Na4PdPtH4 (space group Cmmm) by r2SCAN => unit cell volume (20 atoms) 282.4 Å³